Computed values

We ran r2SCAN+rVV10 on cubic HfC(100) on hexagonal WSe₂(0001) and found that its shortest interfacial contact distance is 3.08 angstrom and its interface dipole Δ is 0.10 eV.

When I4/mmm MoSi2(001) on Pnma SrSnO3(001) is calculated with r2SCAN+rVV10, the shortest interfacial contact distance is 1.61 angstrom and the interface dipole Δ is 0.554 eV.

When Pm-3m YZn(110) on F-43m BN(110) is calculated with r2SCAN+rVV10, the shortest interfacial contact distance is 2.47 angstrom and the interface dipole Δ is -1.19 eV.

When monoclinic ZrTe₃(001) on rhombohedral RbPrSe₂(10-14) is calculated with r2SCAN+rVV10, the shortest interfacial contact distance is 3.54 angstrom and the interface dipole Δ is 0.362 eV.

When P-6m2 NbN(10-10) on Fm-3m Na2Te(110) is calculated with r2SCAN+rVV10, the shortest interfacial contact distance is 2.13 angstrom and the interface dipole Δ is 2.15 eV.

When cubic LaNi₂(111) on fcc Al(111) is calculated with r2SCAN+rVV10, the shortest interfacial contact distance is 2.43 angstrom.

When sulvanite-type Cu₃VSe₄(100) on monoclinic Al₂O₃(100) is calculated with r2SCAN+rVV10, the shortest interfacial contact distance is 1.93 angstrom.

When Fd-3m C(110) on P63/mmc CaIn2P2(0001) is calculated with r2SCAN+rVV10, the shortest interfacial contact distance is 2.28 angstrom.

When Fd-3m LaRh2(100) on I4/mmm Sr2ZnN2(001) is calculated with r2SCAN+rVV10, the shortest interfacial contact distance is 1.96 angstrom and the interface dipole Δ is 2.28 eV.

When I4/mmm In(101) on Fm-3m LiF(100) is calculated with r2SCAN+rVV10, the shortest interfacial contact distance is 3.16 angstrom and the interface dipole Δ is 0.553 eV.

When hexagonal Pm(0001) on tetragonal HfO₂(101) is calculated with r2SCAN+rVV10, the shortest interfacial contact distance is 2.50 angstrom and the interface dipole Δ is 0.92 eV.

When hexagonal PtSb(10-10) on hexagonal SrTa₄O₁₁(11-20) is calculated with r2SCAN+rVV10, the shortest interfacial contact distance is 1.97 angstrom.